Within r²SCAN+U, Cd2CoO4 [Fd-3m] is found to have a largest atomic moment of 3.00 μB, a magnetisation of 0.00 T and a lead of parallel spins over the best other order of -88 meV per magnetic atom.